cubic NiRuCuGe (F-43m); DFT (r2SCAN); permittivity at 633 nm (ε1) -1.7; permittivity at 633 nm (ε2) 16
orthorhombic ordered CsAuSe<sub>0.5</sub>S<sub>0.5</sub> (Amm2); r2SCAN+rVV10 shifted to the HSE06 gap; onset of direct absorption at 1 per μm 2.99 eV; theoretical onset above band gap 0.33 eV; onset of direct absorption at 10 per μm 3.80 eV; direct absorption at 589 nm 0.00 per μm; efficiency of an ideal solar cell 0.5 μm thick by direct absorption 4.0 %